Calculated properties

compound	symmetry	method	result
trigonal CaCd₂P₂	P3̄m1	GGA-PBE	unit cell volume (Z = 1) 113.8 Å³
BaAl2As2	R-3m	GGA-PBEsol	unit cell volume (hexagonal axes) 388.7 Å³; number of formula units Z 3
orthorhombic TeSeO₄	Ima2	HSE	unit cell volume 385.4 Å³; number of atoms in the cell 24; volume per atom 16.06 Å³
tetragonal Ti₃NbAl₂	P4/mmm	r2SCAN-L	unit cell volume (Z = 1) 99.25 Å³
hexagonal YZn₅	P6/mmm	r²SCAN	unit cell volume (6 atoms) 99.36 Å³
tetragonal HfZrNi₂Ge₄	P4mm	HSE	unit cell volume (8 atoms) 127.8 Å³
ilmenite-type lithium metaniobate	R3̄	rev-vdW-DF2	unit cell volume (hexagonal axes, Z = 6) 335.4 Å³
monoclinic Sc₂BiTe	C2/m	r²SCAN	unit cell volume 210.8 Å³; number of formula units Z 2